First-principles data

NiTi2S4 in C2/m was studied in PBE, where its unit-cell volume (14 atoms) equals 225.5 Å³. Ga2Pd2LaBa in P-3m1, #164 was studied in r2SCAN+SOC, where its unit-cell volume equals 150.5 Å³ and its number of atoms in the cell equals 6. Within HSE06+D3, As4O6 in I-43m is found to have a unit-cell volume of 381.4 Å³, a number of formula units Z of 2 and a volume per atom of 19.07 Å³. Within r2SCAN+U+rVV10, V3SeI7 in P1, #1 is found to have a unit-cell volume of 354.4 Å³, a number of formula units Z of 1 and a volume per atom of 32.22 Å³. Cu8Ag in I4/mmm, #139 was studied in r2SCAN, where its unit-cell volume equals 218.9 Å³ and its number of formula units Z equals 2. Within r2SCAN, MgSnSi2O6 in C2/c is found to have a unit-cell volume of 528.0 Å³ and a number of atoms in the cell of 40. Ga5AsSb4 in I-4, #82 was studied in PBEsol, where its unit-cell volume equals 545.2 Å³ and its number of formula units Z equals 2. GaInO3 in R-3 was studied in PBEsol, where its unit-cell volume (hexagonal axes) equals 335.9 Å³ and its number of formula units Z equals 6. Within r2SCAN+rVV10, TaHfTe4 in P2/m, #10 is found to have a unit-cell volume of 173.3 Å³ and a number of atoms in the cell of 6. Within RPBE, FeB-type TiSi in Pnma is found to have a unit-cell volume of 127.2 Å³, a number of formula units Z of 4 and a volume per atom of 15.90 Å³. Within HSE06, Cu3AgO4 in Fmmm is found to have a unit-cell volume of 380.5 Å³ and a number of formula units Z of 4. Within HSE06, AuRu2Y3 in P4/mmm, #123 is found to have a unit-cell volume (6 atoms) of 123.7 Å³ and a volume per atom of 20.62 Å³. Ti2CSi in Pmmn, #59 was studied in PBE, where its unit-cell volume equals 106.5 Å³, its number of atoms in the cell equals 8 and its volume per atom equals 13.31 Å³. Within PBE, IrTe2 in P-3m1, #164 is found to have a unit-cell volume (3 atoms) of 75.39 Å³. Within r2SCAN, NiCa3P4 in Immm, #71 is found to have a unit-cell volume of 333.1 Å³ and a number of atoms in the cell of 16. Within r2SCAN, Cu2ZrO5 in P21/c is found to have a unit-cell volume of 359.4 Å³, a number of atoms in the cell of 32 and a volume per atom of 11.23 Å³.